DFT results

r2SCAN gives Pd3Be [Cmcm] an incompressibility of 176 GPa.

r²SCAN+rVV10 gives TaTe2 [C2/m] an incompressibility of 35 GPa.

r2SCAN predicts that In3Pt12W [P4/mmm] has an incompressibility of 230 GPa.

r2SCAN gives La2Pd2GeSb [P-6m2] an incompressibility of 87 GPa.

PET-OMat-S (machine-learned potential) gives Ta5Cr2 [R-3m] an incompressibility of 198 GPa.

PBEsol predicts that In2AlB2As5 [Cm] has an incompressibility of 80 GPa.

r2SCAN predicts that TaHf2Si2 [P4/mbm] has an incompressibility of 175 GPa.

r2SCAN gives antiperovskite AlSm3C an incompressibility of 73 GPa.

PBEsol gives AgNa2F3 [Immm] an incompressibility of 55 GPa.

r2SCAN predicts that Pd2Fe [P-3m1] has an incompressibility of 176 GPa.

r2SCAN gives V3C2 [Cmcm] an incompressibility of 288 GPa.

PBEsol predicts that Rh2YSi [P63/mmc] has an incompressibility of 174 GPa.

r²SCAN+rVV10 predicts that CdCu2SiTe2Se2 [C2] has an incompressibility of 63 GPa.

r2SCAN gives Sc10Ge3As3 [P-62m] an incompressibility of 93 GPa.

r²SCAN+rVV10 gives Ta3Sc2CoBa6O18 [P-6m2] an incompressibility of 152 GPa.

r2SCAN predicts that Zr3NbGa2C2 [P3m1] has an incompressibility of 146 GPa.

HSE06+D3(BJ) gives Nb2TaS6H3 [Cm] an incompressibility of 74 GPa.

r2SCAN predicts that Zn11NiHf [C2/m] has an incompressibility of 115 GPa.

PET-OMat-S (machine-learned potential) predicts that CrGe2 [P6222] has an incompressibility of 170 GPa.

r2SCAN gives NiRuGa2 [P4/mmm] an incompressibility of 203 GPa.

r2SCAN gives Ga2Ti4N [P4/mmm] an incompressibility of 148 GPa.

r2SCAN gives Ga2AgSc3 [P-3m1] an incompressibility of 87 GPa.

SevenNet-l3i5 (machine-learned potential) gives Ag2MgBa3 [P4/mmm] an incompressibility of 20 GPa.

SevenNet-l3i5 (machine-learned potential) gives GaCoRhMn [F-43m] an incompressibility of 155 GPa.